Computed values

Task: estimate the vdW-DF-cx result for bcc gold.
Answer: unit cell volume (2 atoms) 34.37 Å³ and volume per atom 17.19 Å³